DFT results

formula; symmetry; method; density of states at the Fermi energy [per eV per atom]
Ni3Zn2Sn2; R3m; r2SCAN meta-GGA; 0.47
ZnGaSn2; R3m; r2SCAN meta-GGA; 0.30
Mg5AgIn; P4/mmm; r2SCAN meta-GGA; 0.34
Y2Rh2Ir3B4; Fmmm; r2SCAN meta-GGA; 0.32
CaAg10Ga2; Fmmm; r2SCAN meta-GGA; 0.29
Zr6CBi; R-3; r2SCAN meta-GGA; 0.42
Sr2Au3InAl4; P-4m2; r2SCAN meta-GGA; 0.42
Hf6NbSn2; P-62m; r2SCAN meta-GGA; 0.50